{"formula": "CaAl2SiO6", "sg": "Cc, monoclinic", "case": "B_Si", "xc": "r2SCAN with HSE06 band edges", "ε(0/+) − E_v [eV]": 0.12, "E_c − ε(0/+) [eV]": 6.53, "ε(−/0) − E_v [eV]": 1.25, "E_c − ε(−/0) [eV]": 5.40}